Computed values

Cr4ReB3 (space group I4/mcm) was studied in r²SCAN, where its Young's modulus of elasticity equals 392 GPa.
LiIrPtGa4 (space group P4/mmm) was studied in r²SCAN, where its Young's modulus of elasticity equals 100 GPa.
Al2O2BrCl (space group Pmm2) was studied in r2SCAN+rVV10, where its Young's modulus of elasticity equals 90 GPa.